DFT results

crystal	theory	remark	static dielectric constant
Ta2O5–Nb2O5 glass (81 mol% Ta2O5, 19 mol% Nb2O5)	r²SCAN	a learned potential made the glass	20.405
(GeO2)0.328(SnO2)0.305(In2O3)0.13(ZnO)0.237 glass	r²SCAN	a learned potential made the glass	13.262
(SnO2)0.578(Ga2O3)0.111(WO3)0.211(ZnO)0.1 glass	r²SCAN	a learned potential made the glass	13.824
Ta2O5–Nb2O5–BaO glass (73.4 mol% Ta2O5, 10.1 mol% Nb2O5, 16.5 mol% BaO)	r²SCAN	a learned potential made the glass	21.357